DFT results

| Compound | Symmetry | Method | Energy of formation [eV/atom] |
|---|---|---|---|
| UNiAs2 | P4/nmm | r²SCAN | -0.77 |